compound & space group & functional & calculated lowest direct bandgap [eV] & calculated band gap with SOC [eV] & calculated density [g/cc] & formation energy ΔEcp relative to the most competing phases [meV per atom] \\
\hline
ordered W₀.₅Mo₀.₅Te₂ & P-6m2 & HSE06+D3 & 1.33 & 0.72 & 9.52 & 2 \\